DFT results

compound, space group, system, theory, E_ads(N) from RPBE [eV]
Hf3TaC4, Pm-3m, (100) surface, RPBE, 0.32